Calculated properties

[optB86b-vdW] GaGeTe in R-3m, no. 166: cell volume V (hexagonal axes) = 506.3 Å³, number of atoms in the cell = 18
[r2SCAN+rVV10] Nb₂Sb₂S₇ in Imm2, no. 44: cell volume V (22 atoms) = 558.1 Å³
[r²SCAN] ZnGeAs₂ in P-4m2, no. 115: cell volume V (4 atoms) = 89.77 Å³
[r2SCAN+rVV10] V₂PdN in R3m, no. 160: cell volume V (hexagonal axes) = 137.3 Å³, number of atoms in the cell = 12
[r2SCAN+SOC] Ga₄NAs₃ in Pmm2, no. 25: cell volume V = 155.3 Å³, number of formula units Z = 1
[optB88-vdW] Pb₃S₂Se in Immm, no. 71: cell volume V (Z = 2) = 341.8 Å³
[r2SCAN+D3(BJ)] Sr₂SeI₂ in P-3m1, no. 164: cell volume V (5 atoms) = 194.3 Å³, volume per atom = 38.86 Å³
[PBEsol] FeCoPdNi in Pmmm, no. 47: cell volume V = 47.07 Å³, number of formula units Z = 1
[r2SCAN+rVV10] MgCd₂Te₃ in I-4m2, no. 119: cell volume V = 410.4 Å³, number of formula units Z = 2, volume per atom = 34.20 Å³
[AM05] SrBaHf₂O₆ in P4/mmm, no. 123: cell volume V = 140.9 Å³, number of atoms in the cell = 10
[PBE] Ni₂AlO₄ in Fd-3m, no. 227: cell volume V (56 atoms) = 544.8 Å³, volume per atom = 9.729 Å³
[HSE06] TiNbSi3C5 in P3m1: cell volume V (10 atoms) = 116.0 Å³, volume per atom = 11.60 Å³
[r2SCAN+rVV10] La₅P₄F in I4, no. 79: cell volume V (Z = 2) = 524.0 Å³, volume per atom = 26.20 Å³
[rSCAN] Sn3C2Ge in Cm: cell volume V = 471.0 Å³, number of atoms in the cell = 24
[PBE] K2Cu2TiS4 in P42/mcm: cell volume V (18 atoms) = 405.0 Å³
[r²SCAN] Li₃Al₂CrO₆ in C2/m, no. 12: cell volume V = 198.2 Å³, number of formula units Z = 2